tetragonal HfRu5Si4 (No. 123) by HSE06 => volume of the conventional unit cell (10 atoms) 131.0 Å³
orthorhombic Al3BSb3As (No. 38) by r2SCAN => volume of the conventional unit cell 398.3 Å³, number of atoms in the cell 16
hexagonal Y2GaP3 (No. 187) by PET-OMat-S (machine-learned potential) => volume of the conventional unit cell 128.5 Å³, number of formula units Z 1
Cs2PaNp2S6 (C2/m) by r2SCAN+rVV10 => volume of the conventional unit cell 717.6 Å³, number of atoms in the cell 22
Sr3Sc2O6 (I4/mmm) by PBEsol => volume of the conventional unit cell (22 atoms) 324.1 Å³
rhombohedral BaTiO3 (No. 148) by MACE-MPA-0 (machine-learned potential) => volume of the conventional unit cell (hexagonal axes, 30 atoms) 441.5 Å³
monoclinic ScInGa2Al4P8 (No. 6) by r2SCAN => volume of the conventional unit cell 347.0 Å³, number of formula units Z 1
tetragonal Hg3In6P5S4 (No. 119) by PBEsol => volume of the conventional unit cell 928.4 Å³, number of atoms in the cell 36
orthorhombic LiO (No. 71) by MACE-MPA-0 (machine-learned potential) => volume of the conventional unit cell (8 atoms) 73.45 Å³
monoclinic B8As3P5 (No. 8) by r2SCAN => volume of the conventional unit cell (32 atoms) 396.0 Å³
monoclinic PdN6H12O4 (No. 12) by rev-vdW-DF2 => volume of the conventional unit cell 400.5 Å³, number of atoms in the cell 46
tetragonal ZnPbO2 (No. 99) by vdW-DF-cx (remark: doubtful: it relaxed to a cell whose proportions differ from the given one's by over 8%) => volume of the conventional unit cell 59.71 Å³, number of atoms in the cell 4, volume per atom 14.93 Å³
V2Ru (I4/mmm) by r2SCAN => volume of the conventional unit cell 79.14 Å³, number of formula units Z 2
Rb2Cu3HgF12 (C2/m) by r2SCAN => volume of the conventional unit cell (36 atoms) 533.5 Å³
monoclinic Ca3MnO4 (No. 12) by PET-OMat-S+D3(BJ) (machine-learned potential) => volume of the conventional unit cell (Z = 2) 209.1 Å³
LiSc2Ni (P4/mmm) by PBEsol => volume of the conventional unit cell (4 atoms) 73.49 Å³
NaAg3HfS4 (P-43m) by r2SCAN => volume of the conventional unit cell (9 atoms) 227.9 Å³, volume per atom 25.32 Å³
rhombohedral Li2TlBiBr6 (No. 148) by PET-OMat-S (machine-learned potential) => volume of the conventional unit cell (hexagonal axes, 30 atoms) 1044 Å³
brucite-type Ni(OH)2 by r2SCAN+rVV10 => volume of the conventional unit cell (Z = 1) 37.40 Å³
ScIn2GaO6 (R3) by MACE-MPA-0 (machine-learned potential) => volume of the conventional unit cell (hexagonal axes) 362.4 Å³, number of formula units Z 3
NaFe(SO4)2 (C2/m) by r2SCAN+U => volume of the conventional unit cell (Z = 2) 295.4 Å³, volume per atom 12.31 Å³
tetragonal ScZrAl (No. 107) by OFR2 => volume of the conventional unit cell (Z = 2) 123.5 Å³
Ni (Fm-3m) by EAM (force field) => volume of the conventional unit cell (4 atoms) 43.61 Å³
hexagonal AlP2 (No. 191) by HSE06 => volume of the conventional unit cell 46.08 Å³, number of formula units Z 1
chalcopyrite CuGaSe2 by PBE => volume of the conventional unit cell (16 atoms) 362.2 Å³
rhombohedral Sc4RuNi2Zn (No. 166) by HSE06 => volume of the conventional unit cell (hexagonal axes, Z = 3) 399.2 Å³
rhombohedral KLa5H5S4 (No. 160) by r2SCAN => volume of the conventional unit cell (hexagonal axes, 45 atoms) 939.6 Å³, volume per atom 20.88 Å³
monoclinic InS (No. 12) by vdW-DF-C09 => volume of the conventional unit cell (8 atoms) 209.8 Å³
AgY (Pm-3m) by r2SCAN => volume of the conventional unit cell 47.74 Å³, number of formula units Z 1
tetragonal Ti4NbN4 (No. 87) by r2SCAN => volume of the conventional unit cell (Z = 2) 191.7 Å³
CuTaO2F2 (Cmcm) by r2SCAN+rVV10 => volume of the conventional unit cell 304.8 Å³, number of formula units Z 4, volume per atom 12.70 Å³
C6H16I4N2Pb (P21/c) by r2SCAN+rVV10 => volume of the conventional unit cell 854.9 Å³, number of atoms in the cell 58